Simulation summary

According to PBEsol0+SOC, Cd2MgSeTe2 (space group C2) has a cell volume (Z = 2) of 334.6 Å³.
According to DFT (PBEsol), Nb2Ru3V3 (space group Cmmm) has a unit cell volume (Z = 2) of 227.5 Å³ and a volume per atom of 14.22 Å³.
According to DFT (PBE), B4Ca2Ni3Os3 (space group Imm2) has a cell volume V (Z = 2) of 300.0 Å³.
According to r2SCAN meta-GGA, CrN2NbW2 (space group P4mm) has a unit-cell volume (6 atoms) of 69.25 Å³ and a volume per atom of 11.54 Å³.